crystal & space group & functional & unit cell dimension a [Å] \\
\hline
intermetallic MgFeRhPt & #216 & PBEsol & 6.073 \\